Simulation summary

Q: What does hybrid DFT (HSE06) give for a neutral scandium vacancy defect (next to 2 C and 1 O) in Sc8C3Se4O (R-3m, rhombohedral) (periodic cell with 32 atoms)?
A: The DOS near E_F (about ±0.4 eV) is 0.103 states/eV per atom.

Q: What does SOGGA give for a substitutional niobium impurity at the aluminum site in A15 V3Al (25% Nb doping)?
A: The DOS near E_F (about ±0.4 eV) is 1.286 states/eV per atom.

Task: estimate the r2SCAN+D3(BJ) result for neutral tellurium on the sulfur site (site 6 of 7) in Ti2Mo2S7Te (P3m1, trigonal) (periodic cell with 36 atoms).
Answer: DOS near E_F (about ±0.4 eV) 0.306 states/eV per atom, DOS spin polarization near E_F 24.67 % and highest spin moment of any atom 0.555 Bohr magnetons

Task: estimate the GAM result for Mo2Ir5Pt (Amm2, orthorhombic).
Answer: DOS near E_F (about ±0.4 eV) 0.801 states/eV per atom

Task: estimate the DFT-PBEsol result for a substitutional aluminum impurity at the tin site (6-fold site) in CuCo2Sn2 (Pmma, orthorhombic) (25% Al doping).
Answer: DOS near E_F (about ±0.4 eV) 0.752 states/eV per atom, DOS spin polarization near E_F -11.60 %, cell spin magnetic moment 1.208 Bohr magnetons and highest spin moment of any atom 0.398 Bohr magnetons

Q: What does DFT (LDA) give for a neutral Y interstitial in YIrZn (P31m) (27-atom cell) (remark: doubtful: a label or description may not fit the structure that was computed)?
A: The DOS near E_F (about ±0.4 eV) is 0.531 states/eV per atom.

Task: estimate the vdW-DF2 result for Zr4CoPt (I422, tetragonal).
Answer: DOS near E_F (about ±0.4 eV) 1.268 states/eV per atom

Q: What does DFT (LDA) give for RuIr3 (Fmmm, orthorhombic)?
A: The DOS near E_F (about ±0.4 eV) is 0.924 states/eV per atom.